Simulation summary

1. Mg2InPN4 [Pmn21]: HSE06 volume of the unit cell 189.6 Å³, number of atoms in the cell 16
2. BaZnSiGe2 [I4mm]: PET-OMat-S (machine-learned potential) volume of the unit cell 224.1 Å³, number of formula units Z 2, volume per atom 22.41 Å³
3. calcite-type AlBO3 [R-3c]: HSEsol volume of the unit cell (hexagonal axes) 232.5 Å³, number of formula units Z 6, volume per atom 7.750 Å³
4. InTa3N6 [Cmcm]: r2SCAN volume of the unit cell 534.4 Å³, number of atoms in the cell 40
5. RbNbI6 [R-3]: r2SCAN volume of the unit cell (hexagonal axes, 24 atoms) 1023 Å³
6. Cr13In6Ga7 [R-3m]: PBE volume of the unit cell (hexagonal axes) 1269 Å³, number of atoms in the cell 78
7. Ca3BiBrCl2 [P4/mmm]: GAM volume of the unit cell (Z = 1) 234.5 Å³
8. Zr3Ti2Ag [P4/mmm]: r2SCAN volume of the unit cell 121.2 Å³, number of atoms in the cell 6, volume per atom 20.20 Å³
9. wurtzite CdO [P63mc]: r2SCAN volume of the unit cell (4 atoms) 65.87 Å³, volume per atom 16.47 Å³
10. SbInS2Te [Imm2]: PBE volume of the unit cell (Z = 4) 689.5 Å³
11. KSrHfBiO6 [F-43m]: PBE volume of the unit cell 582.1 Å³, number of formula units Z 4
12. RhPtCu2Te8 [C2/m]: r²SCAN+D3(BJ)-ATM volume of the unit cell (Z = 2) 594.4 Å³
13. HgZnBiBr [P3m1]: PET-OMat-S (machine-learned potential) volume of the unit cell (Z = 1) 141.8 Å³
14. CsKHf2Te4 [Pm]: HSE06 volume of the unit cell 261.1 Å³, number of formula units Z 1
15. chalcopyrite CuBSe2: PET-OMat-S+D3(BJ) (machine-learned potential) volume of the unit cell (16 atoms) 265.6 Å³
16. β-FeSe [P4/nmm]: LDA (remark: doubtful: the cells may be in different spin or electronic states, so their differences needn't come from the stated change) volume of the unit cell 68.99 Å³, number of atoms in the cell 4